DFT results

ordered Cd0.75Zn0.25Se in P-43m, No. 215, electron transport; r2SCAN with spin–orbit coupling; maximum PF/τ at 300 K 1.3 ×10¹⁰ W/(m K² s); maximum PF/τ at 600 K 3.5 ×10¹⁰ W/(m K² s); maximum PF/τ at 900 K 6.3 ×10¹⁰ W/(m K² s)
Cu2AlBSe4 in I-4, No. 82, electron transport; r2SCAN with spin–orbit coupling; maximum PF/τ at 300 K 17 ×10¹⁰ W/(m K² s); maximum PF/τ at 600 K 51 ×10¹⁰ W/(m K² s); maximum PF/τ at 900 K 81 ×10¹⁰ W/(m K² s)
Ag2CuSbS4 in I-42m, No. 121, electron transport; r2SCAN with spin–orbit coupling (remark: The undoped crystal's own electrons and holes change the coefficient by 10 μV/K or more up to 10¹⁸ per cm³ at 300 K, up to 10¹⁹ at 600 K and up to 10²⁰ at 900 K, and the second set's often at heavier doping and lower temperature too. Those values hang on the gap, and on giving electrons and holes the same relaxation time. r2SCAN usually makes a gap too narrow. HSE06 gives these bands a gap of 0.68 eV); maximum PF/τ at 300 K 4.5 ×10¹⁰ W/(m K² s); maximum PF/τ at 600 K 14 ×10¹⁰ W/(m K² s); maximum PF/τ at 900 K 26 ×10¹⁰ W/(m K² s)
Ag2SnSe2S in Cmc21, No. 36, holes; r2SCAN with spin–orbit coupling (remark: The undoped crystal's own electrons and holes change the coefficient by 10 μV/K or more up to 10¹⁸ per cm³ at 300 K, up to 10¹⁹ at 600 K and up to 10²⁰ at 900 K, and the second set's often at heavier doping and lower temperature too. Those values, of which some even have their sign reversed, hang on the gap, and on giving electrons and holes the same relaxation time. r2SCAN usually makes a gap too narrow. HSE06 gives these bands a gap of 0.80 eV); maximum PF/τ at 300 K 9.5 ×10¹⁰ W/(m K² s); maximum PF/τ at 600 K 26 ×10¹⁰ W/(m K² s); maximum PF/τ at 900 K 39 ×10¹⁰ W/(m K² s)
PbSnTe2 in R-3m, No. 166, holes; HSE06 with spin–orbit coupling; maximum PF/τ at 300 K 48 ×10¹⁰ W/(m K² s); maximum PF/τ at 600 K 110 ×10¹⁰ W/(m K² s); maximum PF/τ at 900 K 170 ×10¹⁰ W/(m K² s)
CaB5O7F3 in Cmc21, holes; HSE06 with spin–orbit coupling; maximum PF/τ at 300 K 10 ×10¹⁰ W/(m K² s); maximum PF/τ at 600 K 19 ×10¹⁰ W/(m K² s); maximum PF/τ at 900 K 19 ×10¹⁰ W/(m K² s)
Al2Ge2O7 in P21/c, electrons; r2SCAN with spin–orbit coupling; maximum PF/τ at 300 K 2.6 ×10¹⁰ W/(m K² s); maximum PF/τ at 600 K 7.2 ×10¹⁰ W/(m K² s); maximum PF/τ at 900 K 13 ×10¹⁰ W/(m K² s)
Sc2Ir5SiB2 in P4/mbm, No. 127, electron transport; HSE06 with spin–orbit coupling; maximum PF/τ at 300 K 5.0 ×10¹⁰ W/(m K² s); maximum PF/τ at 600 K 20 ×10¹⁰ W/(m K² s); maximum PF/τ at 900 K 42 ×10¹⁰ W/(m K² s)
BaY2PdO5 in P4/mbm, No. 127, electron transport; r2SCAN with spin–orbit coupling; maximum PF/τ at 300 K 17 ×10¹⁰ W/(m K² s); maximum PF/τ at 600 K 21 ×10¹⁰ W/(m K² s); maximum PF/τ at 900 K 19 ×10¹⁰ W/(m K² s)
YAlGeO5 in Pbam, No. 55, holes; r2SCAN with spin–orbit coupling (remark: The holes are so heavy that they may hop rather than move in bands, which the calculation assumes); maximum PF/τ at 300 K 15 ×10¹⁰ W/(m K² s); maximum PF/τ at 600 K 16 ×10¹⁰ W/(m K² s); maximum PF/τ at 900 K 16 ×10¹⁰ W/(m K² s)
CuAuSe4 in P21/m, No. 11, electron transport; HSE06 with spin–orbit coupling; maximum PF/τ at 900 K with a Seebeck coefficient of at least 100 μV/K in magnitude 26 ×10¹⁰ W/(m K² s)
half-Heusler ThPtSn, electron transport; HSE06 with spin–orbit coupling; maximum PF/τ at 300 K 22 ×10¹⁰ W/(m K² s); maximum PF/τ at 600 K 55 ×10¹⁰ W/(m K² s); maximum PF/τ at 900 K 96 ×10¹⁰ W/(m K² s)
KYS2 in R-3m, holes; HSE06 with spin–orbit coupling; maximum PF/τ at 300 K 8.7 ×10¹⁰ W/(m K² s); maximum PF/τ at 600 K 22 ×10¹⁰ W/(m K² s); maximum PF/τ at 900 K 42 ×10¹⁰ W/(m K² s)
rhombohedral arsenic, holes; HSE06 with spin–orbit coupling; maximum PF/τ at 300 K 1.3 ×10¹⁰ W/(m K² s); maximum PF/τ at 600 K 5.6 ×10¹⁰ W/(m K² s); maximum PF/τ at 900 K 13 ×10¹⁰ W/(m K² s)
KCaBe2(BO3)2F in P-31c, No. 163, electron transport; r2SCAN with spin–orbit coupling; maximum PF/τ at 300 K 3.2 ×10¹⁰ W/(m K² s)
Sb2TeS2 in R-3m, No. 166, holes; HSE06 with spin–orbit coupling; maximum PF/τ at 300 K 32 ×10¹⁰ W/(m K² s); maximum PF/τ at 600 K 70 ×10¹⁰ W/(m K² s); maximum PF/τ at 900 K 100 ×10¹⁰ W/(m K² s)